Calculated properties

r2SCAN meta-GGA predicts that trigonal lutetium silver copper sulfide (Lu<sub>7</sub>Ag<sub>4</sub>Cu<sub>3</sub>S<sub>14</sub>) (P3) has a unit-cell volume (28 atoms) of 592.5 Å³ and a volume per atom of 21.16 Å³.